First-principles data

When Au5ZnSb in P4/mmm, No. 123 is calculated with r2SCAN, the bulk modulus K is 114 GPa. We ran LDA on a neutral Fe vacancy in RuFeTe4 in P2/m (24-atom cell) and found that its theoretical energy gap between occupied and unoccupied states is 0.000 eV. We ran r2SCAN on LaAg3Al in I4mm, No. 107 and found that its mean atomic volume is 21.9 Å³ per atom. When La2CdS4 in I-42d, No. 122 is calculated with r2SCAN, the net magnetization is 0.00 Bohr magnetons per atom. When InGa3AsBi3 in R3m, No. 160 is calculated with PBEsol, the lowest Γ-point phonon frequency excluding acoustic modes (imaginary reported as negative) is 21.40 cm-1. When La5Y6Sc in C2/m is calculated with r2SCAN, the mean atomic volume is 34.7 Å³ per atom. When BaNiF4 (barium nickel fluoride) in Cmc21, No. 36 is calculated with r2SCAN+rVV10 (remark: in its own antiferromagnetic order), the net magnetization is 0.00 Bohr magnetons per atom. When FrCl4F in C2/m, No. 12 is calculated with r2SCAN+rVV10 shifted to the HSE06 gap, the theoretical excess of the optical onset over the energy gap is 0.04 eV, the E_onset (direct absorption, α = 10/μm) is 3.94 eV, the absorption coefficient at 589 nm from direct transitions is 0.00 per μm and the ideal solar cell efficiency for a 0.5 μm thick absorber with direct absorption only is 0.1 %. We ran r2SCAN on Sc3CoAs2 in Pnma and found that its Sc 3d orbital occupancy per atom is 1.9, its normalized first moment of the occupied Sc 3d projected density of states about EF is -2.23 eV, its Co 3d orbital occupancy per atom is 8.0, its normalized first moment of the occupied Co 3d projected density of states about EF is -1.77 eV, its As 4s orbital occupancy per atom is 1.6 and its normalized first moment of the occupied As 4s projected density of states about EF is -11.87 eV. When CuAu(101)/berlinite-structured gallium phosphate (01−12) is calculated with r2SCAN+rVV10 (remark: this method failed a lab check: a work of adhesion's change between two substrates), the work of separation is 0.85 J m-2, the effective work of adhesion min(W_sep, 2γ_metal) is 0.85 J m-2 and the θc is 113 deg. When ordered Cd0.75Zn0.25Te in I-42m, No. 121 is calculated with r2SCAN and r2SCAN+rVV10 (remark: signs depend on the cell's orientation), the linear electro-optic coefficient r41 is 5.10 pm/V and the linear electro-optic coefficient r63 is 5.06 pm/V. We ran r2SCAN with HSE06 band edges on Ti3Ga on a gallium nitride (0001) substrate (remark: this method failed its lab check) and found that its Schottky barrier height for electrons is 0.83 eV and its Schottky barrier height for holes is 2.32 eV.